## GaAlAsP (space group I212121)
PET-OMat-S (machine-learned potential) results
unit cell volume: 355.0 Å³
number of formula units Z: 4

## NiAu₆ (space group R-3m, #166)
PET-OMat-S (machine-learned potential) results
unit cell volume (hexagonal axes): 358.0 Å³
number of atoms in the cell: 21

## AgRhS₂ (space group R-3m, #166)
PET-OMat-S (machine-learned potential) results
unit cell volume (hexagonal axes, Z = 3): 235.9 Å³

## Sc₄Se₅ (space group I4/m, #87)
r2SCAN+rVV10 results
unit cell volume: 393.3 Å³
number of formula units Z: 2